Calculated properties

[r2SCAN+rVV10] melt-quenched amorphous (Ga₂O₃)₀.₆₁₅(In₂O₃)₀.₁₆₅(ZnO)₀.₁₆₅(Al₂O₃)₀.₀₅₅ (remark: a learned potential made the glass): average Born dynamical charge of aluminum = 2.84 e, average Born dynamical charge of gallium = 2.94 e, average Born dynamical charge of indium = 3.24 e, average Born dynamical charge of oxygen = -2.00 e, average Born dynamical charge of zinc = 2.11 e
[r2SCAN+rVV10] melt-quenched amorphous Si₀.₆₇Al₀.₃₃O₀.₄₈₅N₀.₉ (remark: a learned potential made the glass): average Born dynamical charge of aluminum = 2.80 e, average Born dynamical charge of nitrogen = -2.35 e, average Born dynamical charge of oxygen = -2.00 e, average Born dynamical charge of silicon = 3.22 e
[r2SCAN+rVV10] melt-quenched amorphous (SiO₂)₀.₅₅(GeO₂)₀.₃₄(CaO)₀.₁₁ (remark: a learned potential made the glass): average Born dynamical charge of calcium = 2.34 e, average Born dynamical charge of germanium = 3.25 e, average Born dynamical charge of oxygen = -1.67 e, average Born dynamical charge of silicon = 3.25 e
[r2SCAN+rVV10] melt-quenched amorphous B₀.₅₃Si₀.₄₇O₀.₇₇₉N₀.₆₃₇ (remark: a learned potential made the glass): average Born dynamical charge of boron = 2.06 e, average Born dynamical charge of nitrogen = -2.01 e, average Born dynamical charge of oxygen = -1.74 e, average Born dynamical charge of silicon = 3.28 e
[r2SCAN+rVV10] amorphous Si56B25P10Li9 oxide (remark: a learned potential made the glass; the cells have voids): average Born dynamical charge of boron = 2.27 e, average Born dynamical charge of lithium = 1.07 e, average Born dynamical charge of oxygen = -1.56 e, average Born dynamical charge of phosphorus = 3.37 e, average Born dynamical charge of silicon = 3.24 e
[r2SCAN+rVV10] melt-quenched amorphous La₀.₆₂Hf₀.₃₈O₀.₉₃₅N₀.₅₀₃ (remark: a learned potential made the glass): average Born dynamical charge of hafnium = 4.25 e, average Born dynamical charge of lanthanum = 4.10 e, average Born dynamical charge of nitrogen = -3.21 e, average Born dynamical charge of oxygen = -2.70 e
[r2SCAN+rVV10] amorphous Si67Ca33 oxynitride with 18% N (remark: a learned potential made the glass): average Born dynamical charge of calcium = 2.38 e, average Born dynamical charge of nitrogen = -2.12 e, average Born dynamical charge of oxygen = -1.81 e, average Born dynamical charge of silicon = 3.10 e
[r2SCAN+rVV10] melt-quenched amorphous B₆₄N₂₉H₇ (at.%, 3.092 g/cm3) (remark: a learned potential made the glass; the glass is under strong stress): average Born dynamical charge of boron = 0.99 e, average Born dynamical charge of hydrogen = 0.21 e, average Born dynamical charge of nitrogen = -2.25 e
[r2SCAN+rVV10] melt-quenched amorphous (HfO₂)₀.₄₅₇(ZrO₂)₀.₄(Al₂O₃)₀.₁₄₃ (remark: a learned potential made the glass): average Born dynamical charge of aluminum = 3.04 e, average Born dynamical charge of hafnium = 4.91 e, average Born dynamical charge of oxygen = -2.39 e, average Born dynamical charge of zirconium = 5.04 e
[r2SCAN+rVV10] melt-quenched amorphous (ZrO₂)₀.₈₂₄(Al₂O₃)₀.₁₇₆ (remark: a learned potential made the glass): average Born dynamical charge of aluminum = 3.02 e, average Born dynamical charge of oxygen = -2.39 e, average Born dynamical charge of zirconium = 5.01 e
[r2SCAN+rVV10] melt-quenched amorphous Ge₉Se₇₅S₁₆ (remark: a learned potential made the glass): average Born dynamical charge of germanium = 2.43 e, average Born dynamical charge of sulfur = -0.65 e, average Born dynamical charge of selenium = -0.16 e
[r2SCAN+rVV10] amorphous Si72Al28 oxynitride with 51% N (remark: a learned potential made the glass): average Born dynamical charge of aluminum = 2.78 e, average Born dynamical charge of nitrogen = -2.26 e, average Born dynamical charge of oxygen = -1.94 e, average Born dynamical charge of silicon = 3.24 e
[r2SCAN+rVV10] melt-quenched amorphous (In₂O₃)₀.₅₆₂(SnO₂)₀.₄₃₈ (remark: a learned potential made the glass): average Born dynamical charge of indium = 3.32 e, average Born dynamical charge of oxygen = -2.14 e, average Born dynamical charge of tin = 4.04 e
[r2SCAN+rVV10] melt-quenched amorphous As₃₂Te₂₉Se₃₉ (remark: a learned potential made the glass): average Born dynamical charge of arsenic = 1.62 e, average Born dynamical charge of selenium = -1.31 e, average Born dynamical charge of tellurium = -0.01 e
[r2SCAN+rVV10] melt-quenched amorphous B₄₀N₂₉H₃₁ (at.%, 2.009 g/cm3) (remark: a learned potential made the glass): average Born dynamical charge of boron = 1.39 e, average Born dynamical charge of hydrogen = -0.04 e, average Born dynamical charge of nitrogen = -1.89 e
[r2SCAN+rVV10] melt-quenched amorphous (TiO₂)₀.₅₁(TeO₂)₀.₄₉ (remark: a learned potential made the glass): average Born dynamical charge of oxygen = -2.43 e, average Born dynamical charge of tellurium = 4.42 e, average Born dynamical charge of titanium = 5.33 e
[r2SCAN+rVV10] melt-quenched amorphous (SiO₂)₀.₆₃₅(TiO₂)₀.₂₆(Al₂O₃)₀.₀₄₂(ZrO₂)₀.₀₆₂ (remark: a learned potential made the glass): average Born dynamical charge of aluminum = 2.90 e, average Born dynamical charge of oxygen = -1.87 e, average Born dynamical charge of silicon = 3.50 e, average Born dynamical charge of titanium = 4.08 e, average Born dynamical charge of zirconium = 4.61 e
[r2SCAN+rVV10] melt-quenched amorphous Ge₂₂Se₇₈ (remark: a learned potential made the glass): average Born dynamical charge of germanium = 2.33 e, average Born dynamical charge of selenium = -0.66 e
[r2SCAN+rVV10] amorphous Zr45Sr33Al17La5 oxynitride with 38% N (remark: a learned potential made the glass): average Born dynamical charge of aluminum = 2.65 e, average Born dynamical charge of lanthanum = 3.94 e, average Born dynamical charge of nitrogen = -2.93 e, average Born dynamical charge of oxygen = -2.41 e, average Born dynamical charge of strontium = 2.55 e, average Born dynamical charge of zirconium = 4.33 e
[r2SCAN+rVV10] melt-quenched amorphous (GeO₂)₀.₆₈(TiO₂)₀.₃₂ (remark: a learned potential made the glass): average Born dynamical charge of germanium = 3.59 e, average Born dynamical charge of oxygen = -1.91 e, average Born dynamical charge of titanium = 4.41 e
[r2SCAN+rVV10] melt-quenched amorphous (SnO₂)₀.₃₈₄(Ga₂O₃)₀.₁₈₅(In₂O₃)₀.₁₈₅(ZnO)₀.₂₄₇ (remark: a learned potential made the glass): average Born dynamical charge of gallium = 2.97 e, average Born dynamical charge of indium = 3.28 e, average Born dynamical charge of oxygen = -2.07 e, average Born dynamical charge of tin = 4.00 e, average Born dynamical charge of zinc = 2.20 e
[r2SCAN+rVV10] melt-quenched amorphous (In₂O₃)₀.₁₇₆(ZnO)₀.₃₄₁(SnO₂)₀.₃₁₈(GeO₂)₀.₁₆₅ (remark: a learned potential made the glass): average Born dynamical charge of germanium = 3.42 e, average Born dynamical charge of indium = 3.29 e, average Born dynamical charge of oxygen = -2.04 e, average Born dynamical charge of tin = 3.99 e, average Born dynamical charge of zinc = 2.19 e
[r2SCAN+rVV10] melt-quenched amorphous In₂₀Ge₁₇Te₆₃ (remark: a learned potential made the glass): average Born dynamical charge of germanium = 2.15 e, average Born dynamical charge of indium = 3.00 e, average Born dynamical charge of tellurium = -1.50 e
[r2SCAN+rVV10] melt-quenched amorphous (SiO₂)₀.₅₇(CaO)₀.₄₃ (remark: a learned potential made the glass): average Born dynamical charge of calcium = 2.35 e, average Born dynamical charge of oxygen = -1.76 e, average Born dynamical charge of silicon = 3.08 e